With G0W0@HSE06 with spin-orbit coupling, we obtain for In2GeTe [I-42d] an E_inv (G0W0, negative for inverted bands) of 0.49 eV and a G0W0 class margin of 0.49 eV.